DFT results

Ca2MgAu4Ga3 (P-4m2); DFT (r2SCAN); first-neighbor distance r(Au–Ga): 2.51 angstrom; first-neighbor distance r(Mg–Au): 2.68 angstrom; first-neighbor distance r(Ca–Ga): 3.29 angstrom
Sr2VS4 (Pnma); DFT (r2SCAN); first-neighbor distance r(V–S): 2.18 angstrom; first-neighbor distance r(Sr–S): 2.96 angstrom
MgIn2O4 (P4122); DFT (r2SCAN); first-neighbor distance r(In–O): 2.06 angstrom; first-neighbor distance r(Mg–O): 2.08 angstrom
platinum pyrophosphate (P2_1/c); DFT (r2SCAN); first-neighbor distance r(P–O): 1.52 angstrom; first-neighbor distance r(Pt–O): 1.98 angstrom